Simulation summary

When monoclinic Y6As5Se [C2/m] is calculated with r²SCAN, the colour parameter L* is 65, the CIELAB red-green coordinate a* is -2, the colour coordinate b* is 0.00 and the colour coordinate C* (CIELAB) is 2.

We ran r²SCAN on orthorhombic Sc3Rh4Si4 [Immm] and found that its colour parameter L* is 76, its CIELAB red-green coordinate a* is 2, its colour coordinate b* is 0.00 and its colour coordinate C* (CIELAB) is 2.

We ran r²SCAN on tetragonal Ba2Au5In3 [P-4m2] and found that its colour parameter L* is 82, its CIELAB red-green coordinate a* is 3, its colour coordinate b* is 6 and its colour coordinate C* (CIELAB) is 6.

We ran r²SCAN+U+rVV10 on rhombohedral MnSbF2 [R-3m] and found that its colour parameter L* is 76, its CIELAB red-green coordinate a* is -10, its colour coordinate b* is -8 and its colour coordinate C* (CIELAB) is 13.

We ran r²SCAN on Au2Zn2Ga [Pmmn] and found that its colour parameter L* is 87, its CIELAB red-green coordinate a* is 4, its colour coordinate b* is 7 and its colour coordinate C* (CIELAB) is 8.

When hexagonal Ti3PN2 [P63/mmc] is calculated with r²SCAN, the colour parameter L* is 86, the CIELAB red-green coordinate a* is 2, the colour coordinate b* is 10 and the colour coordinate C* (CIELAB) is 10.

When hexagonal La3RhIn3Ge2 [P-62m] is calculated with r²SCAN, the colour parameter L* is 76, the CIELAB red-green coordinate a* is 4, the colour coordinate b* is -1 and the colour coordinate C* (CIELAB) is 4.

When hexagonal Hf4AlGeC2 [P-6m2] is calculated with r²SCAN, the colour parameter L* is 74, the CIELAB red-green coordinate a* is 4, the colour coordinate b* is 4 and the colour coordinate C* (CIELAB) is 6.

We ran r²SCAN on tetragonal Sr2IrPt3Si4 [P-4m2] and found that its colour parameter L* is 80, its CIELAB red-green coordinate a* is 1, its colour coordinate b* is 9 and its colour coordinate C* (CIELAB) is 9.

When CrMn2 [P-3m1] is calculated with r²SCAN, the colour parameter L* is 61, the CIELAB red-green coordinate a* is 2, the colour coordinate b* is -12 and the colour coordinate C* (CIELAB) is 12.

We ran r²SCAN on monoclinic Y4RuRh [C2/c] and found that its colour parameter L* is 75, its CIELAB red-green coordinate a* is 0.00, its colour coordinate b* is -3 and its colour coordinate C* (CIELAB) is 3.

We ran r²SCAN+rVV10 on La6Si2BiTe3 [C2/m] and found that its colour parameter L* is 65, its CIELAB red-green coordinate a* is -2, its colour coordinate b* is -3 and its colour coordinate C* (CIELAB) is 3.

We ran r²SCAN on monoclinic Mg2PdGa [P21/m] and found that its colour parameter L* is 86, its CIELAB red-green coordinate a* is -1, its colour coordinate b* is 6 and its colour coordinate C* (CIELAB) is 6.

We ran r²SCAN on Rh2Te [Pnma] and found that its colour parameter L* is 77, its CIELAB red-green coordinate a* is -3, its colour coordinate b* is 1 and its colour coordinate C* (CIELAB) is 3.

When cubic ScMgPtZn [F-43m] is calculated with r²SCAN, the colour parameter L* is 71, the CIELAB red-green coordinate a* is 14, the colour coordinate b* is 8 and the colour coordinate C* (CIELAB) is 16.

When hexagonal Ca3IrAl3Si2 [P-62m] is calculated with r²SCAN, the colour parameter L* is 75, the CIELAB red-green coordinate a* is -1, the colour coordinate b* is 5 and the colour coordinate C* (CIELAB) is 5.

We ran r²SCAN on hexagonal Y3IrIn5 [P-62m] and found that its colour parameter L* is 75, its CIELAB red-green coordinate a* is 4, its colour coordinate b* is -2 and its colour coordinate C* (CIELAB) is 5.

When orthorhombic LaAg5Se4 [Immm] is calculated with r²SCAN, the colour parameter L* is 61, the CIELAB red-green coordinate a* is 0.00, the colour coordinate b* is -4 and the colour coordinate C* (CIELAB) is 4.

When monoclinic Au2ZnGa8 [C2/m] is calculated with r²SCAN, the colour parameter L* is 89, the CIELAB red-green coordinate a* is -1, the colour coordinate b* is 0.00 and the colour coordinate C* (CIELAB) is 1.

When tetragonal Ti2MoSn [P4/mmm] is calculated with r²SCAN, the colour parameter L* is 79, the CIELAB red-green coordinate a* is 1, the colour coordinate b* is -1 and the colour coordinate C* (CIELAB) is 1.

When Sc5RuAl4 [P4/mmm] is calculated with r²SCAN, the colour parameter L* is 80, the CIELAB red-green coordinate a* is 0.00, the colour coordinate b* is 4 and the colour coordinate C* (CIELAB) is 5.

When tetragonal V2CrCo [P4/mmm] is calculated with r²SCAN, the colour parameter L* is 81, the CIELAB red-green coordinate a* is -2, the colour coordinate b* is -2 and the colour coordinate C* (CIELAB) is 3.

We ran r²SCAN on orthorhombic CaYAg10 [Pmmm] and found that its colour parameter L* is 90, its CIELAB red-green coordinate a* is -2, its colour coordinate b* is 13 and its colour coordinate C* (CIELAB) is 13.

When Sn4AsTe2Se [P2/m] is calculated with r²SCAN+rVV10, the colour parameter L* is 88, the CIELAB red-green coordinate a* is 1, the colour coordinate b* is 2 and the colour coordinate C* (CIELAB) is 2.

We ran r²SCAN on tetragonal CuAmOS [P4/nmm] and found that its colour parameter L* is 55, its CIELAB red-green coordinate a* is -1, its colour coordinate b* is -7 and its colour coordinate C* (CIELAB) is 7.

When cubic TaFe4Cu [F-43m] is calculated with r²SCAN, the colour parameter L* is 82, the CIELAB red-green coordinate a* is -3, the colour coordinate b* is 8 and the colour coordinate C* (CIELAB) is 9.

When Nb2RuPd [P4/mmm] is calculated with r²SCAN, the colour parameter L* is 84, the CIELAB red-green coordinate a* is -2, the colour coordinate b* is 4 and the colour coordinate C* (CIELAB) is 4.

We ran r²SCAN on orthorhombic Sc6RhZn5 [Cmmm] and found that its colour parameter L* is 74, its CIELAB red-green coordinate a* is 1, its colour coordinate b* is 4 and its colour coordinate C* (CIELAB) is 4.

We ran r²SCAN on orthorhombic TiNiAs [Pnma] and found that its colour parameter L* is 76, its CIELAB red-green coordinate a* is 3, its colour coordinate b* is 0.00 and its colour coordinate C* (CIELAB) is 3.

When Na2AuZn3 [R-3m] is calculated with r²SCAN, the colour parameter L* is 91, the CIELAB red-green coordinate a* is 0.00, the colour coordinate b* is 0.00 and the colour coordinate C* (CIELAB) is 0.00.

When hexagonal CaLaPd2Pt6B2 [P6/mmm] is calculated with r²SCAN, the colour parameter L* is 79, the CIELAB red-green coordinate a* is 3, the colour coordinate b* is 4 and the colour coordinate C* (CIELAB) is 5.

We ran r²SCAN+rVV10 on PaHBr2 [P63/mmc] and found that its colour parameter L* is 35, its CIELAB red-green coordinate a* is 3, its colour coordinate b* is -11 and its colour coordinate C* (CIELAB) is 11.